formula & space group & functional & result \\
\hline
La$_{2}$YTaO$_{7}$ & Cmmm & SCAN & volume of the conventional unit cell 321.0 Å³; number of formula units Z 2 \\
Sr$_{3}$Au$_{2}$SnPb$_{3}$ & Cm & SOGGA & volume of the conventional unit cell (18 atoms) 519.6 Å³ \\
monoclinic potassium hexafluoroyttrate & - & r2SCAN+D3 & volume of the conventional unit cell 363.8 Å³; number of atoms in the cell 20; volume per atom 18.19 Å³ \\
BaAlGaPo$_{4}$ & I222 & r2SCAN+rVV10 & volume of the conventional unit cell (14 atoms) 522.3 Å³ \\
InCrBr$_{3}$ & C2/c & r2SCAN+rVV10 & volume of the conventional unit cell (Z = 4) 580.4 Å³; volume per atom 29.02 Å³ \\
Ca$_{2}$Pd$_{2}$As & Immm & r2SCAN meta-GGA & volume of the conventional unit cell (10 atoms) 208.6 Å³ \\
SrBi2O6 & P-31m & revPBE & volume of the conventional unit cell 154.2 Å³; number of formula units Z 1 \\
SrPd2As2 & P4/nmm & DFT (PBEsol) & volume of the conventional unit cell 194.5 Å³; number of formula units Z 2 \\
orthorhombic tridymite (silica) & C222$_{1}$ & rev-vdW-DF2 & volume of the conventional unit cell 342.9 Å³; number of formula units Z 8; volume per atom 14.29 Å³ \\
potassium trivanadate (KV$_{3}$O$_{8}$) & Pc & r2SCAN+rVV10 & volume of the conventional unit cell 389.5 Å³; number of formula units Z 2; volume per atom 16.23 Å³ \\
Ni$_{2}$ZnSnPb$_{3}$ & Cm & MACE-MPA-0 (machine-learned potential) & volume of the conventional unit cell 310.4 Å³; number of formula units Z 2; volume per atom 22.17 Å³ \\
C$_{8}$H$_{8}$BF$_{2}$LiN$_{2}$O$_{4}$ & P2$_{1}$/m & r2SCAN+rVV10 & volume of the conventional unit cell (Z = 2) 520.0 Å³; volume per atom 10.00 Å³ \\